{"compound": "RuLuKH6", "space_group": "F-43m", "method": "PBEsol", "lowest optical phonon frequency at Γ (imaginary shown as negative) [cm-1]": 92.33, "one-third of the trace of the high-frequency dielectric tensor": 5.461, "direction-averaged n(0)": 2.337, "double refraction (ne − no)": 0.000}
{"compound": "ScLuSi2O7", "space_group": "C2", "method": "r2SCAN", "lowest optical phonon frequency at Γ (imaginary shown as negative) [cm-1]": 118.6, "one-third of the trace of the high-frequency dielectric tensor": 3.228, "direction-averaged n(0)": 1.797}